DFT results

NbAu2 (P6/mmm), at 12 GPa; PBEsol+DMFT; linear specific heat coefficient γ 2.259 mJ/(mol K²)
Hf-Ni compound HfNi3 (Pm-3m), lattice parameters set to HfIr3 values; PBEsol+DMFT; linear specific heat coefficient γ 6.092 mJ/(mol K²)
La-Mg-Zn-In compound La2MgZn3In4 (P-4m2); DFT (r2SCAN); distance to the convex hull 23 meV atom⁻¹; E_coh per atom 2.84 eV per atom; DOS at the Fermi level 0.30 per eV per atom; band-structure Sommerfeld coefficient γ_band 7.0 mJ/(mol K²); volumetric mass density 6.73 g/cc
AsSe2Sn3 (C2/c); r2SCAN+rVV10; distance to the convex hull 56 meV atom⁻¹; E_coh per atom 3.44 eV per atom; DOS at the Fermi level 0.37 per eV per atom; band-structure Sommerfeld coefficient γ_band 5.16 mJ/(mol K²); volumetric mass density 6.38 g/cc; ΔHf (incl. SOC) -0.286 eV per atom
Ru-Pt compound RuPt (Pmma); PBEsol+DMFT; linear specific heat coefficient γ 8.674 mJ/(mol K²)
PtAuTe3 (P21/m); r2SCAN+rVV10; distance to the convex hull 95 meV atom⁻¹; E_coh per atom 3.68 eV per atom; DOS at the Fermi level 0.34 per eV per atom; band-structure Sommerfeld coefficient γ_band 4.05 mJ/(mol K²); volumetric mass density 9.46 g/cc; ΔHf (incl. SOC) -0.180 eV per atom
V5MoCr4 (P4/mmm); DFT (r2SCAN); distance to the convex hull 43 meV atom⁻¹; E_coh per atom 4.29 eV per atom; DOS at the Fermi level 0.89 per eV per atom; band-structure Sommerfeld coefficient γ_band 20.9 mJ/(mol K²); volumetric mass density 7.09 g/cc
thorium silicide Th3Si2 (P4/mbm); DFT (r2SCAN); distance to the convex hull 0.0 meV atom⁻¹; E_coh per atom 6.11 eV per atom; DOS at the Fermi level 0.81 per eV per atom; band-structure Sommerfeld coefficient γ_band 9.60 mJ/(mol K²); volumetric mass density 9.71 g/cc; ΔHf (incl. SOC) -0.694 eV per atom [experiment: density = 9.8 g/cm³ (D5a, calculated from lattice constants, X-ray), formation enthalpy = -0.5906 eV/atom (tetragonal, 298 K)]
lanthanum yttrium silicide La2YSi2 (P4/mbm); DFT (r2SCAN); distance to the convex hull 42 meV atom⁻¹; E_coh per atom 4.98 eV per atom; DOS at the Fermi level 0.28 per eV per atom; band-structure Sommerfeld coefficient γ_band 3.30 mJ/(mol K²); volumetric mass density 5.08 g/cc
La-Sc-Pt-Sn compound La2ScPt4Sn3 (P-4m2); DFT (r2SCAN); distance to the convex hull 73 meV atom⁻¹; E_coh per atom 5.48 eV per atom; DOS at the Fermi level 0.76 per eV per atom; band-structure Sommerfeld coefficient γ_band 18.0 mJ/(mol K²); volumetric mass density 10.64 g/cc; ΔHf (incl. SOC) -1.025 eV per atom
Co3Sn2 with 4/8 of the Sn sublattice occupied by Zn; DFT (r2SCAN) (remark: it fails the test of stability); (V_compound − V_elements)/V_elements -4.74 %; energy of formation ΔEf 0.0778 eV/atom; E_hull (compound itself excluded from the hull) 0.099 eV/atom
calcite-type BGaO3; r2SCAN, harmonic, at constant volume; harmonic phonon specific heat Cph at 298 K using the r2SCAN functional 75.0 J/(mol K)
chromium phosphide CrP4 (C2/c); PBEsol+DMFT; linear specific heat coefficient γ 4.430 mJ/(mol K²)
C16H8Br4I3S12 (P-1); r2SCAN+rVV10; distance to the convex hull 249 meV atom⁻¹; E_coh per atom 4.24 eV per atom; DOS at the Fermi level 0.12 per eV per atom; band-structure Sommerfeld coefficient γ_band 12.5 mJ/(mol K²); volumetric mass density 2.82 g/cc; ΔHf (incl. SOC) 0.166 eV per atom
Nb2O12P3 (C2/c); DFT (r2SCAN); CV,m at 50 K 44 J/(mol K); CV,m at 100 K 114 J/(mol K); CV,m at 200 K 214 J/(mol K); CV,m at 298 K 277 J/(mol K); CV,m at 600 K 367 J/(mol K); CV,m at 1000 K 401 J/(mol K)
MgZr4Co5 (P4/mmm); PBEsol+DMFT; linear specific heat coefficient γ 40.71 mJ/(mol K²)
vanadium nitride VN (P6_3/mmc), double counting: fixed, bands: pbesol, kelvin: 600; PBEsol+DMFT at 600 K with a fixed double counting, paramagnetic; DMFT gap in the paramagnetic phase 0.0 eV; DMFT mass renormalization 1.31; DMFT-calculated electronic heat capacity coefficient per f.u. 4.3 mJ/(mol K²); maximum persistent local magnetic moment along one axis in the paramagnetic state (DMFT) 0.22 Bohr magnetons; largest unscreened (instantaneous) local moment along one axis within DMFT 1.75 Bohr magnetons [experiment: VN (B1, Fm-3m): Sommerfeld coefficient = 8.6 mJ/(mol K²) (low-temperature specific heat); VN (NaCl type, Fm-3m): band gap = 0 eV (a metal, no gap)]
Mg3O6Te (R3); r2SCAN, harmonic, at constant volume; harmonic phonon specific heat Cph at 298 K using the r2SCAN functional 179 J/(mol K)
molybdenum tungsten hydride Mo2WH3 (Cmcm); PBEsol+DMFT; linear specific heat coefficient γ 6.264 mJ/(mol K²)
Ti-Co compound TiCo (Pm-3m), -2.4% strain applied along the [111] axis; PBEsol+DMFT; linear specific heat coefficient γ 9.370 mJ/(mol K²)
yttrium nickel phosphide YNi5P3 (Cmcm); DFT (r2SCAN); distance to the convex hull 23 meV atom⁻¹; E_coh per atom 5.00 eV per atom; DOS at the Fermi level 0.53 per eV per atom; band-structure Sommerfeld coefficient γ_band 11.25 mJ/(mol K²); volumetric mass density 6.82 g/cc
Sc-Ni-Pt-Sn compound Sc3NiPt2Sn3 (P-62m); DFT (r2SCAN); distance to the convex hull 0.0 meV atom⁻¹; E_coh per atom 5.17 eV per atom; DOS at the Fermi level 0.23 per eV per atom; band-structure Sommerfeld coefficient γ_band 4.77 mJ/(mol K²); volumetric mass density 9.28 g/cc; ΔHf (incl. SOC) -0.955 eV per atom
Ni-Pd-Au-Bi compound NiPdAu2Bi6 (P2_1/c); r2SCAN+rVV10; distance to the convex hull 52 meV atom⁻¹; E_coh per atom 3.25 eV per atom; DOS at the Fermi level 0.46 per eV per atom; band-structure Sommerfeld coefficient γ_band 10.9 mJ/(mol K²); volumetric mass density 12.25 g/cc; ΔHf (incl. SOC) 0.031 eV per atom
Sr-La-Ir compound SrLa3Ir (Imma); DFT (r2SCAN); distance to the convex hull 69 meV atom⁻¹; E_coh per atom 4.50 eV per atom; DOS at the Fermi level 1.12 per eV per atom; band-structure Sommerfeld coefficient γ_band 13.25 mJ/(mol K²); volumetric mass density 6.04 g/cc; ΔHf (incl. SOC) -0.346 eV per atom